{"compound": "Rb2AgBiCl6", "space_group": "P4/mmm", "method": "PBE", "volume of the unit cell (10 atoms) [Å³]": 336.8}
{"compound": "YRu2P2", "space_group": "I4/mmm, #139", "method": "TM", "cell volume (Z = 2) [Å³]": 153.3}